Simulation summary

Q: What does DFT-r2SCAN give for Pd2BiTe (P-6m2, No. 187)?
A: The cell volume (Z = 1) is 88.76 Å³.

Task: estimate the DFT-r2SCAN result for V3Al2C (P4132, No. 213).
Answer: cell volume 292.6 Å³, number of atoms in the cell 24 and volume per atom 12.19 Å³